Calculated properties

- InFe2B2 (Cmmm): DFT (PBEsol) ΔHf -0.19 eV per atom
- chalcopyrite MgSnAs2 (I-42d), temperature: 300: Boltzmann equation in PBEsol average lattice thermal conductivity at 300 K from the Boltzmann transport equation (PBEsol) 8.85 W/m-K, smallest eigenvalue of κ_lat (PBEsol, phonon BTE, T = 300 K) 8.63 W/m-K, ratio of highest to lowest directional lattice thermal conductivity at 300 K from the Boltzmann transport equation with PBEsol 1.08, phonon ⟨Γ/ω⟩ at 300 K (PBEsol, BTE) 1.05 %, κC/(κP + κC) at T = 300 K (PBEsol phonon BTE) 1.36 %
- olivine-type ScLiSiO4: r2SCAN meta-GGA m*_DOS (electrons) 3.7 mₑ, 300 K effective density of conduction-band states NC 1.8e+20 cm^-3, energy of the next conduction band above the lowest one 0.00 eV, mh 3.6 mₑ, effective hole mass for density of states calculations 11 mₑ, effective density of states in the valence band at 300 K 9.5e+20 cm^-3
- Nb3TiC3 (R3m), neutral interstitial N atom (N(i)), 28-atom cell: DFT (PBEsol) density of states N(E) averaged over approximately EF ± 0.4 eV 0.341 states/eV per atom